Simulation summary

r2SCAN, against HSE06's band edges predicts that Ni on Al's site in YAl3N4 (Cm) has a defect acceptor level above the valence band edge of 1.67 eV and an energy separation between the deepest defect level and the nearest band edge of 1.67 eV.

r2SCAN gives LaYRh$_2$ (Amm2, No. 38) a cell volume per atom of 22.3 Å³ per atom.

r2SCAN gives the Ca 2p level in Ca$_2$Ni$_7$ (R$\bar{3}$m, No. 166) (reference: calcium, in space group 225) a Fermi-level-referenced binding energy (BE) of 344.44 eV, a XPS binding energy shift of -1.76 eV, an initial-state term of the binding energy shift ΔE$_B$ of -2.40 eV and a final-state contribution to the core-level shift of 0.63 eV.

HSE06 gives Nb$_4$InTe$_4$Se$_4$ (F$\bar{4}$3m, No. 216) a calculated band-gap energy of 0.00 eV.

vdW-DF-cx gives Cs$_2$AgVS$_4$ (Fddd, No. 70) a formation energy of -1.04 eV atom⁻¹.

PBEsol gives Ti$_2$AgAl$_3$ (Cmmm, No. 65) (remark: without LO-TO splitting) a top zone-centre optical mode of 339 cm^-1.

r2SCAN shifted to the HSE06 gap predicts that BaWN3 (P1) has a calculated blueshift of the absorption onset from the bandgap of 0.46 eV, an E$_{onset}$ (direct absorption, α = 10/μm) of 2.76 eV, a direct optical absorption coefficient α at λ = 589 nm of 0.00 per μm and a η$_{max}$ of an ideal 0.5 μm thick solar cell (direct transitions only) of 8.7 %.

r2SCAN predicts that Ag$_6$AuSn (P$\bar{6}$m2, No. 187) has a resistivity–mean free path product along the worst axis of 17.4 ×10⁻¹⁶ Ω m².

r2SCAN+rVV10 predicts that C$_4$H$_2$CoN$_2$O$_5$S (P2$_1$, No. 4) has a ΔE$_{hull}$ of 186 meV per atom, a cohesion energy of 5.18 eV atom⁻¹ and a density ρ of 2.56 g/cm³.

r2SCAN+rVV10 and r2SCAN predicts that SnP2Se3S3 (R3) has an electron Fröhlich coupling constant of 0.592, an e⁻ polaron binding energy of 15 meV, an electron polaron mass of 0.34 m_e, a hole Fröhlich coupling constant of 1.01, a hole polaron stabilization energy of 25 meV and a hole polaron effective mass of 1.0 m_e.

r2SCAN gives LaFe$_2$Ga (Pmma, No. 51) a spontaneous magnetization of 0.65 T and a spin polarization P at the Fermi energy of -4 %.

r2SCAN gives MnPt6Zn (P4/mmm) an intraband plasma frequency of 5.68 eV, an rms electron group velocity at E$_F$ of 4.98 ×10⁵ m/s, a product of electrical resistivity ρ and carrier mean free path λ of 8.34 ×10⁻¹⁶ Ω m², a lowest plasma frequency ω$_p$ of 5.68 eV, a largest intraband plasma frequency of 5.69 eV and a ρ$_{0λ}$ along the best axis of 8.33 ×10⁻¹⁶ Ω m².